| Compound | Symmetry | System | Functional | Remark | Result |
|---|---|---|---|---|---|
| FeIn3Sc12 | Cmmm, no. 65 | - | r²SCAN | - | E above hull 67 meV per atom; cohesive energy per atom 4.00 eV atom⁻¹; electronic DOS g(E_F) 0.67 per eV per atom; bare electronic specific heat coefficient γ 25.4 mJ/(mol K²); calculated density 4.32 g cm⁻³ |
| Mg2NiGaO6 | R3 | -0.5% biaxial strain in the (0001) plane | PBEsol+DMFT | - | electronic specific-heat coefficient γ 9.35 mJ/(mol K²) |
| La6PSe5 | C2/m, no. 12 | - | r²SCAN+rVV10 | - | E above hull 0.0 meV per atom; cohesive energy per atom 5.77 eV atom⁻¹; electronic DOS g(E_F) 0.51 per eV per atom; bare electronic specific heat coefficient γ 14.4 mJ/(mol K²); calculated density 6.22 g cm⁻³ |
| nickel digermanide (NiGe2) | C2/m, no. 12 | +3% [100] uniaxial strain | PBEsol+DMFT | - | electronic specific-heat coefficient γ 2.670 mJ/(mol K²) |
| BBr5La4 | C2/m, no. 12 | - | r²SCAN+rVV10 | - | E above hull 25 meV per atom; cohesive energy per atom 4.73 eV atom⁻¹; electronic DOS g(E_F) 0.49 per eV per atom; bare electronic specific heat coefficient γ 11.7 mJ/(mol K²); calculated density 5.05 g cm⁻³ |
| LiNbIrAl | P4/nmm | - | PBEsol+DMFT | - | electronic specific-heat coefficient γ 3.328 mJ/(mol K²) |
| IrPd2Pt9 | P4/mmm | - | r²SCAN | - | E above hull 28 meV per atom; cohesive energy per atom 5.53 eV atom⁻¹; electronic DOS g(E_F) 1.75 per eV per atom; bare electronic specific heat coefficient γ 49.6 mJ/(mol K²); calculated density 19.79 g cm⁻³; formation energy E_f calculated with spin–orbit coupling (SOC) 0.001 eV atom⁻¹ |
| Sr6Zn2N | P21/c | - | r²SCAN | - | E above hull 14 meV per atom; cohesive energy per atom 2.36 eV atom⁻¹; electronic DOS g(E_F) 0.33 per eV per atom; bare electronic specific heat coefficient γ 7.02 mJ/(mol K²); calculated density 3.51 g cm⁻³ |
| AgSb2Se3Te | R-3m, no. 166 | - | r²SCAN+rVV10 | - | vib. entropy (50 K) 72.1 J/(mol K); vib. entropy (100 K) 156.1 J/(mol K); vib. entropy (200 K) 263.9 J/(mol K); vib. entropy (298 K) 331.1 J/(mol K); vib. entropy (600 K) 451.5 J/(mol K); vib. entropy (1000 K) 540.4 J/(mol K) |
| B2 RhY | Pm-3m | - | PET-OMAD-S (machine-learned potential) | - | orientation-averaged linear thermal expansion coefficient α_L(300 K) 10.62 ppm/°C; Grüneisen γ(300 K) 1.694; Cp (300 K) 49.06 J/(mol K); entropy at 298.15 K 78.74 J/(mol K) |
| CoCu2O6Te | C2/c, no. 15 | - | r²SCAN+U | - | E above hull 98 meV per atom; electronic DOS g(E_F) 0.10 per eV per atom; bare electronic specific heat coefficient γ 2.5 mJ/(mol K²); calculated density 6.07 g cm⁻³; Fermi-level DOS including spin-orbit effects 0.11 per eV per atom |
| Gd3Pd4 | R-3, no. 148 | - | r²SCAN, quasi-harmonic to first order, at constant pressure, with the electrons' part, if any | - | r2SCAN isobaric heat capacity at 300 K 177.1 J/(mol K) |
| NaVSe2 | R-3m | - | r²SCAN | - | constant-volume heat capacity at 50 K 30.4 J/(mol K); constant-volume heat capacity at 100 K 67.6 J/(mol K); constant-volume heat capacity at 200 K 89.6 J/(mol K); constant-volume heat capacity at 298 K 94.8 J/(mol K); constant-volume heat capacity at 600 K 98.4 J/(mol K); constant-volume heat capacity at 1000 K 99.2 J/(mol K) |
| Ag4Ba2Mg5 | Fmmm, no. 69 | - | r²SCAN | - | E above hull 50 meV per atom; cohesive energy per atom 2.35 eV atom⁻¹; electronic DOS g(E_F) 0.43 per eV per atom; bare electronic specific heat coefficient γ 11.1 mJ/(mol K²); calculated density 4.69 g cm⁻³ |
| CrPt2 | Immm | - | PBEsol+DMFT | not the ground state | electronic specific-heat coefficient γ 13.590 mJ/(mol K²) |
| AgNi2S4V | P-42m, no. 111 | - | PBEsol+DMFT | - | electronic specific-heat coefficient γ 67.768 mJ/(mol K²) |
| YCoC2 | Cc | - | r²SCAN | - | E above hull 0.0 meV per atom; cohesive energy per atom 6.41 eV atom⁻¹; electronic DOS g(E_F) 0.19 per eV per atom; bare electronic specific heat coefficient γ 1.80 mJ/(mol K²); calculated density 5.96 g cm⁻³ |
| Ir4P4Pu3 | Immm, no. 71 | - | r²SCAN | - | E above hull 0.0 meV per atom; cohesive energy per atom 5.82 eV atom⁻¹; electronic DOS g(E_F) 0.54 per eV per atom; bare electronic specific heat coefficient γ 14.0 mJ/(mol K²); calculated density 13.97 g cm⁻³; formation energy E_f calculated with spin–orbit coupling (SOC) -1.097 eV atom⁻¹ |
| Au12InMg3 | P4/mmm, no. 123 | - | r²SCAN | - | E above hull 24 meV per atom; cohesive energy per atom 3.36 eV atom⁻¹; electronic DOS g(E_F) 0.29 per eV per atom; bare electronic specific heat coefficient γ 10.7 mJ/(mol K²); calculated density 15.05 g cm⁻³; formation energy E_f calculated with spin–orbit coupling (SOC) -0.327 eV atom⁻¹ |
| CuScOS | P4/nmm | - | r²SCAN | - | constant-volume heat capacity at 50 K 21.6 J/(mol K); constant-volume heat capacity at 100 K 46.4 J/(mol K); constant-volume heat capacity at 200 K 74.0 J/(mol K); constant-volume heat capacity at 298 K 85.2 J/(mol K); constant-volume heat capacity at 600 K 95.6 J/(mol K); constant-volume heat capacity at 1000 K 98.4 J/(mol K) |
| Cl5Sn2Tl | I4/mcm, no. 140 | - | r²SCAN+rVV10 | - | constant-volume heat capacity at 50 K 103.2 J/(mol K); constant-volume heat capacity at 100 K 157.6 J/(mol K); constant-volume heat capacity at 200 K 186.4 J/(mol K); constant-volume heat capacity at 298 K 193.6 J/(mol K); constant-volume heat capacity at 600 K 197.6 J/(mol K); constant-volume heat capacity at 1000 K 199.2 J/(mol K) |
| GaAl2P3 | Cc | - | r²SCAN | - | constant-volume heat capacity at 50 K 19.2 J/(mol K); constant-volume heat capacity at 100 K 54.0 J/(mol K); constant-volume heat capacity at 200 K 103.8 J/(mol K); constant-volume heat capacity at 298 K 124.8 J/(mol K); constant-volume heat capacity at 600 K 142.8 J/(mol K); constant-volume heat capacity at 1000 K 147.0 J/(mol K) |
| NZP-type calcium zirconium phosphate (CaZr4(PO4)6) | - | - | r²SCAN | - | vib. entropy (50 K) 49 J/(mol K); vib. entropy (100 K) 164 J/(mol K); vib. entropy (200 K) 402 J/(mol K); vib. entropy (298 K) 609 J/(mol K); vib. entropy (600 K) 1074 J/(mol K); vib. entropy (1000 K) 1480 J/(mol K) |
| MgCdO2 | R-3m | - | PET-OMAD-S (machine-learned potential) | - | lowest zone-centre optic mode frequency (negative when imaginary) 155.5 1/cm; orientation-averaged linear thermal expansion coefficient α_L(300 K) 12.31 ppm/°C; linear thermal expansion coefficient perpendicular to the c axis at 300 K 22.71 ppm/°C; linear expansion coefficient α_∥c at 300 K -8.499 ppm/°C; Grüneisen γ(300 K) 1.711; Cp (300 K) 85.24 J/(mol K) |
| CuHTe | P-1 | - | r²SCAN+rVV10 | - | E above hull 18 meV per atom; cohesive energy per atom 3.02 eV atom⁻¹; electronic DOS g(E_F) 0.22 per eV per atom; bare electronic specific heat coefficient γ 1.56 mJ/(mol K²); calculated density 5.65 g cm⁻³; formation energy E_f calculated with spin–orbit coupling (SOC) -0.027 eV atom⁻¹ |
| NiCu3In2 | P-3m1 | +1.2% biaxial strain in the (10-10) plane | PBEsol+DMFT | - | electronic specific-heat coefficient γ 4.884 mJ/(mol K²) |
| Sc4Sb3Se | Pm-3m | - | r²SCAN | - | lowest zone-centre optic mode frequency (negative when imaginary) 72.99 1/cm; orientation-averaged linear thermal expansion coefficient α_L(300 K) 13.22 ppm/°C; Grüneisen γ(300 K) 1.786; Cp (300 K) 195.92 J/(mol K); entropy at 298.15 K 284.56 J/(mol K) |
| Co2RhTi | P4/mmm, no. 123 | - | r²SCAN | - | E above hull 48 meV per atom; cohesive energy per atom 5.27 eV atom⁻¹; electronic DOS g(E_F) 0.55 per eV per atom; bare electronic specific heat coefficient γ 5.16 mJ/(mol K²); calculated density 8.77 g cm⁻³ |
| CuRuSc6 | I4/mmm, no. 139 | - | r²SCAN | - | E above hull 70 meV per atom; cohesive energy per atom 4.50 eV atom⁻¹; electronic DOS g(E_F) 0.79 per eV per atom; bare electronic specific heat coefficient γ 14.80 mJ/(mol K²); calculated density 4.30 g cm⁻³ |
| Al5NbTi2 | Pmmm, no. 47 | - | r²SCAN | - | lowest zone-centre optic mode frequency (negative when imaginary) 164.3 1/cm; orientation-averaged linear thermal expansion coefficient α_L(300 K) 8.884 ppm/°C; Grüneisen γ(300 K) 1.455; Cp (300 K) 179.76 J/(mol K); entropy at 298.15 K 184.72 J/(mol K) |
| B2Ir5Mg2Ru | P4/mbm, no. 127 | - | r²SCAN | - | E above hull 45 meV per atom; cohesive energy per atom 6.14 eV atom⁻¹; electronic DOS g(E_F) 0.28 per eV per atom; bare electronic specific heat coefficient γ 6.6 mJ/(mol K²); calculated density 14.22 g cm⁻³; formation energy E_f calculated with spin–orbit coupling (SOC) -0.351 eV atom⁻¹ |
| CdInRh2 | Fm-3m, no. 225 | - | r²SCAN | - | E above hull 0.0 meV per atom; cohesive energy per atom 3.97 eV atom⁻¹; electronic DOS g(E_F) 0.37 per eV per atom; bare electronic specific heat coefficient γ 3.48 mJ/(mol K²); calculated density 11.04 g cm⁻³ |